Computed values

| crystal | symmetry | theory | volume [Å³/atom] |
|---|---|---|---|
| Sc<sub>4</sub>S<sub>2</sub>TeSeH<sub>4</sub> | C2/m | r2SCAN | 14.0 |